First-principles data

We ran AM05 on L21 Ni2HfAl and found that its unit-cell volume (16 atoms) is 217.9 Å³ and its volume per atom is 13.62 Å³.